Computed values

Task: estimate the DFT-r2SCAN result for Rb3AuC4 (R-3m, rhombohedral).
Answer: theoretical V(dE_g/dV) 2.42 eV, pressure derivative of the band gap -132.5 meV per GPa and theoretical direct-gap volume deformation potential aV 1.34 eV

Q: What does r2SCAN+rVV10 give for Ba2AsBr (R-3m, rhombohedral)?
A: The theoretical V(dE_g/dV) is 2.59 eV, the pressure derivative of the band gap is -90.3 meV per GPa and the theoretical direct-gap volume deformation potential aV is 2.59 eV.